W3TiC2Ge2 in P3m1, #156 / PBEsol / volume of the conventional unit cell 104.5 Å³ / number of formula units Z 1
ZrNbGeSi in R3m / PBE / unit cell volume (hexagonal axes) 224.6 Å³ / number of atoms in the cell 12